Computed values

monoclinic Ru3Pd3Al4Ga2 (space group C2/m)
functional: r2SCAN meta-GGA
unit cell volume (Z = 2): 329.8 Å³

triclinic InGaSb2O8 (space group P-1)
functional: DFT-LDA
unit cell volume: 138.8 Å³
number of formula units Z: 1
volume per atom: 11.56 Å³

rhombohedral Sr2Mg3Ga (space group R-3m)
functional: r2SCAN meta-GGA
unit cell volume (hexagonal axes, 18 atoms): 514.4 Å³
volume per atom: 28.58 Å³

2H-Si
functional: PBE0-1/3+SOC
unit cell volume (4 atoms): 79.90 Å³
volume per atom: 19.98 Å³

orthorhombic CaSmGa (space group Pnma)
functional: r2SCAN meta-GGA
unit cell volume: 324.2 Å³
number of atoms in the cell: 12

ZrNi6Ga (space group P4/mmm)
functional: r2SCAN meta-GGA
unit cell volume: 95.36 Å³
number of atoms in the cell: 8

orthorhombic Pt3Al5 (space group Cmmm)
functional: DFT (PBEsol)
unit cell volume: 232.1 Å³
number of atoms in the cell: 16

Ti6TaAlC4 (space group P-6m2)
functional: DFT (PBEsol)
unit cell volume (12 atoms): 150.3 Å³

monoclinic Ba2SnP2 (space group P21/c)
functional: r²SCAN+rVV10
unit cell volume: 629.4 Å³
number of formula units Z: 4

δ-YH2 (space group Fm-3m)
functional: DFT (PBEsol)
unit cell volume: 136.8 Å³
number of atoms in the cell: 12

rhombohedral In2TeN (space group R-3m)
functional: SevenNet-0 (machine-learned potential)
unit cell volume (hexagonal axes): 256.6 Å³
number of atoms in the cell: 12
volume per atom: 21.38 Å³

Ti3MoC2N2 (space group Cmmm)
functional: GFN1-xTB (tight binding)
unit cell volume (16 atoms): 152.7 Å³